Crystal	Space group	System	Functional	Remark	Relative permittivity ε_r (electronic contribution, averaged over directions)	Polarization-averaged long-wavelength refractive index
RbNa3Te2	P-3m1	constrained to the RbAg3Te2 lattice	DFT (PBEsol)	doubtful	6.133	2.477